Calculated properties

We ran r²SCAN on ordered Si0.625Ge0.375 (P-43m) and found that its cell volume (8 atoms) is 168.1 Å³.
When InBNP (Cm) is calculated with PET-MAD-S 1.6 (machine-learned potential), the cell volume is 215.7 Å³ and the number of atoms in the cell is 16.
We ran r²SCAN on InAl3P3Bi (P3m1) and found that its cell volume is 195.1 Å³ and its number of formula units Z is 1.
When ordered Mg0.75Zn0.25O (Cmmm) is calculated with PBE, the cell volume (16 atoms) is 158.9 Å³ and the volume per atom is 9.929 Å³.
We ran r²SCAN on Sc3MgRu4 (Im-3m) and found that its cell volume is 255.0 Å³, its number of formula units Z is 2 and its volume per atom is 15.94 Å³.
When HfZr2NbN4 (P2/m) is calculated with r²SCAN, the cell volume is 92.80 Å³ and the number of atoms in the cell is 8.
We ran MS-B86bl on AsP (C2/m) (remark: doubtful: it relaxed to a cell whose proportions differ from the given one's by over 8%) and found that its cell volume is 158.3 Å³, its number of formula units Z is 4 and its volume per atom is 19.78 Å³.
We ran r2SCAN+D4 on Li3SbSI4 (P21) and found that its cell volume is 625.3 Å³ and its number of atoms in the cell is 18.
When NaAuGa (Imm2) is calculated with r²SCAN, the cell volume is 246.2 Å³ and the number of atoms in the cell is 12.
When L12 Fe3Ga is calculated with PBEsol, the cell volume is 46.58 Å³ and the number of atoms in the cell is 4.
We ran PBEsol on Cu2O (Imma) and found that its cell volume (12 atoms) is 150.2 Å³.
We ran r2SCAN+rVV10 on alpha-Al2S3 and found that its cell volume (30 atoms) is 641.4 Å³.
When cubic SrSnO3 (Pm-3m) is calculated with PBEsol, the cell volume (Z = 1) is 68.30 Å³.
When beta′-ZnAg is calculated with SevenNet-0 (machine-learned potential), the cell volume (Z = 1) is 32.58 Å³ and the volume per atom is 16.29 Å³.
We ran SevenNet-l3i5 (machine-learned potential) on Sr2Bi2O2Se3 (C2/m) and found that its cell volume is 455.2 Å³ and its number of atoms in the cell is 18.
We ran SOGGA on YIn3GaN5 (R3m) and found that its cell volume (hexagonal axes, 30 atoms) is 450.5 Å³.
When SnGeO4 (P321) is calculated with MACE-MPA-0 (machine-learned potential), the cell volume is 254.0 Å³ and the number of formula units Z is 2.
We ran r²SCAN on KRbTlI3 (C2/c) and found that its cell volume (Z = 4) is 1112 Å³.
We ran GFN1-xTB (tight binding) on Si6SnGe5 (P31m) and found that its cell volume is 283.5 Å³ and its number of formula units Z is 1.
We ran PBE on CoPt2Si6 (P-3m1) and found that its cell volume (Z = 1) is 136.1 Å³.
When Ru2B3 (P63/mmc) is calculated with PBEsol, the cell volume (Z = 2) is 92.31 Å³.
We ran SevenNet-0 (machine-learned potential) on Ni3In2Sn (P6/mmm) and found that its cell volume (6 atoms) is 105.1 Å³ and its volume per atom is 17.51 Å³.
When C4H6N4O3S2 (P-1) is calculated with HSE06+D3, the cell volume (Z = 2) is 408.3 Å³.
We ran r2SCANh on Rb2YScSe4 (P2/m) and found that its cell volume is 232.8 Å³, its number of formula units Z is 1 and its volume per atom is 29.10 Å³.